Calculated properties

The point defect $\mathrm{Mg_{i}}^{0}$ in MgInBi in F-43m (24-atom host supercell) was studied in TASK (remark: doubtful: the moment doesn't fit the electron count, so bands are partly filled on this k-mesh), where its total spin moment per cell equals 1.453 Bohr magnetons and its maximum site-projected spin moment equals 0.047 Bohr magnetons.